When Sc4IrCu3 (R-3m) is calculated with r²SCAN, the E above hull is 0.0 meV/atom, the atomisation energy per atom is 4.88 eV/atom, the density of states at the Fermi level is 0.70 per eV per atom, the bare electronic specific heat coefficient γ is 13.28 mJ/(mol K²), the ρ is 6.93 g cm⁻³ and the ΔEf with SOC is -0.509 eV/atom. When MgHfFe₄ (#216) is calculated with r²SCAN, the E above hull is 96 meV/atom, the atomisation energy per atom is 4.49 eV/atom, the density of states at the Fermi level is 1.23 per eV per atom, the bare electronic specific heat coefficient γ is 17.34 mJ/(mol K²), the ρ is 8.29 g cm⁻³ and the ΔEf with SOC is -0.037 eV/atom. We ran r²SCAN on HoAl₃ (#166) and found that its E above hull is 0.0 meV/atom, its density of states at the Fermi level is 0.27 per eV per atom, its bare electronic specific heat coefficient γ is 2.56 mJ/(mol K²) and its ρ is 5.41 g cm⁻³. Experimentally, HoAl3 (hexagonal) has a density of 5.372 g/cm³ (X-ray density). We ran r²SCAN on LuBe13 (Fm-3c) and found that its E above hull is 0.0 meV/atom, its atomisation energy per atom is 4.03 eV/atom, its density of states at the Fermi level is 0.17 per eV per atom, its bare electronic specific heat coefficient γ is 5.6 mJ/(mol K²) and its ρ is 3.77 g cm⁻³. In the lab, it shows a density of 3.681 g/cm³ (X-ray density). When vanadium ditelluride (VTe2) (#166) is calculated with r2SCAN+rVV10, the E above hull is 138 meV/atom, the atomisation energy per atom is 3.72 eV/atom, the density of states at the Fermi level is 0.15 per eV per atom, the bare electronic specific heat coefficient γ is 1.05 mJ/(mol K²), the ρ is 6.50 g cm⁻³ and the ΔEf with SOC is -0.404 eV/atom. We ran r²SCAN on TiCuP (#62) and found that its E above hull is 82 meV/atom, its atomisation energy per atom is 4.78 eV/atom, its density of states at the Fermi level is 0.22 per eV per atom, its bare electronic specific heat coefficient γ is 1.59 mJ/(mol K²) and its ρ is 6.04 g cm⁻³. We ran r²SCAN on YPd₃Al₂ (#191) and found that its E above hull is 65 meV/atom, its atomisation energy per atom is 4.83 eV/atom, its density of states at the Fermi level is 0.47 per eV per atom, its bare electronic specific heat coefficient γ is 6.66 mJ/(mol K²) and its ρ is 7.35 g cm⁻³. When Ce₂CuBr₈ (#1) is calculated with r2SCAN+rVV10, the E above hull is 39 meV/atom, the atomisation energy per atom is 3.91 eV/atom, the density of states at the Fermi level is 0.79 per eV per atom, the bare electronic specific heat coefficient γ is 20.6 mJ/(mol K²) and the ρ is 4.93 g cm⁻³. We ran r²SCAN on TaPd (#129) and found that its E above hull is 0.0 meV/atom, its atomisation energy per atom is 6.40 eV/atom, its density of states at the Fermi level is 0.48 per eV per atom, its bare electronic specific heat coefficient γ is 2.28 mJ/(mol K²), its ρ is 14.56 g cm⁻³ and its ΔEf with SOC is -0.377 eV/atom. When Cr₂TiSe₄ (#8) is calculated with r²SCAN, the E above hull is 17 meV/atom, the atomisation energy per atom is 4.10 eV/atom, the density of states at the Fermi level is 0.25 per eV per atom, the bare electronic specific heat coefficient γ is 4.06 mJ/(mol K²) and the ρ is 5.46 g cm⁻³. When Mn2Al3 (P4132) is calculated with r²SCAN, the E above hull is 92 meV/atom, the atomisation energy per atom is 3.65 eV/atom, the density of states at the Fermi level is 0.42 per eV per atom, the bare electronic specific heat coefficient γ is 4.90 mJ/(mol K²) and the ρ is 4.54 g cm⁻³. When SrGaAl₃ (#107) is calculated with r²SCAN, the E above hull is 0.0 meV/atom, the atomisation energy per atom is 3.43 eV/atom, the density of states at the Fermi level is 0.27 per eV per atom, the bare electronic specific heat coefficient γ is 3.15 mJ/(mol K²) and the ρ is 3.68 g cm⁻³. When Hf₂NiPd (#12) is calculated with r²SCAN, the E above hull is 0.0 meV/atom, the atomisation energy per atom is 5.97 eV/atom, the density of states at the Fermi level is 0.53 per eV per atom, the bare electronic specific heat coefficient γ is 5.00 mJ/(mol K²), the ρ is 12.56 g cm⁻³ and the ΔEf with SOC is -0.607 eV/atom. We ran r²SCAN on Zr₂InGa₂ (#127) and found that its E above hull is 30 meV/atom, its atomisation energy per atom is 4.47 eV/atom, its density of states at the Fermi level is 0.33 per eV per atom, its bare electronic specific heat coefficient γ is 3.85 mJ/(mol K²) and its ρ is 7.50 g cm⁻³. When CoNb₂S₆ (#2) is calculated with r2SCAN+rVV10, the E above hull is 76 meV/atom, the atomisation energy per atom is 5.03 eV/atom, the density of states at the Fermi level is 0.13 per eV per atom, the bare electronic specific heat coefficient γ is 2.70 mJ/(mol K²) and the ρ is 4.24 g cm⁻³. When KBa₂Os₃O₁₂ (#166) is calculated with r²SCAN, the E above hull is 19 meV/atom, the atomisation energy per atom is 5.25 eV/atom, the density of states at the Fermi level is 0.10 per eV per atom, the bare electronic specific heat coefficient γ is 4.3 mJ/(mol K²), the ρ is 7.01 g cm⁻³ and the ΔEf with SOC is -1.732 eV/atom. We ran r²SCAN on L21 Ru₂MnSi and found that its E above hull is 0.0 meV/atom, its atomisation energy per atom is 5.69 eV/atom, its density of states at the Fermi level is 0.49 per eV per atom, its bare electronic specific heat coefficient γ is 4.60 mJ/(mol K²) and its ρ is 9.30 g cm⁻³. When Zr₆NiAu₂ (#189) is calculated with r²SCAN, the E above hull is 61 meV/atom, the atomisation energy per atom is 5.43 eV/atom, the density of states at the Fermi level is 1.33 per eV per atom, the bare electronic specific heat coefficient γ is 28.17 mJ/(mol K²), the ρ is 9.10 g cm⁻³ and the ΔEf with SOC is -0.383 eV/atom. When Ni₅Si (#65) is calculated with r²SCAN, the E above hull is 28 meV/atom, the atomisation energy per atom is 4.92 eV/atom, the density of states at the Fermi level is 0.82 per eV per atom, the bare electronic specific heat coefficient γ is 11.58 mJ/(mol K²) and the ρ is 8.51 g cm⁻³. We ran r²SCAN on Ca₅Cu₂Sn (#140) and found that its E above hull is 20 meV/atom, its atomisation energy per atom is 3.01 eV/atom, its density of states at the Fermi level is 0.41 per eV per atom, its bare electronic specific heat coefficient γ is 7.76 mJ/(mol K²), its ρ is 3.25 g cm⁻³ and its ΔEf with SOC is -0.327 eV/atom. When BaNi₂In (#166) is calculated with r²SCAN, the E above hull is 101 meV/atom, the atomisation energy per atom is 3.62 eV/atom, the density of states at the Fermi level is 0.59 per eV per atom, the bare electronic specific heat coefficient γ is 5.60 mJ/(mol K²) and the ρ is 6.58 g cm⁻³. When HfTiAu (#129) is calculated with r²SCAN, the E above hull is 75 meV/atom, the atomisation energy per atom is 5.20 eV/atom, the density of states at the Fermi level is 0.53 per eV per atom, the bare electronic specific heat coefficient γ is 3.72 mJ/(mol K²), the ρ is 12.52 g cm⁻³ and the ΔEf with SOC is -0.399 eV/atom. When Mo2OsB2 (Pnnm) is calculated with r²SCAN, the E above hull is 50 meV/atom, the atomisation energy per atom is 6.72 eV/atom, the density of states at the Fermi level is 0.56 per eV per atom, the bare electronic specific heat coefficient γ is 6.65 mJ/(mol K²), the ρ is 12.09 g cm⁻³ and the ΔEf with SOC is -0.366 eV/atom. We ran r²SCAN on Sr₂Rh₃AgSn₄ (#115) and found that its E above hull is 52 meV/atom, its atomisation energy per atom is 4.15 eV/atom, its density of states at the Fermi level is 0.57 per eV per atom, its bare electronic specific heat coefficient γ is 13.5 mJ/(mol K²), its ρ is 7.72 g cm⁻³ and its ΔEf with SOC is -0.566 eV/atom.